Simulation summary

compound  space group  case  method  remark  E_surf [J/m2]
NbV4Mn5  No. 123  (101) surface plane, 11.3 Å thick film  r2SCAN+rVV10  doubtful: it includes the strain energy of another functional's geometry  3.90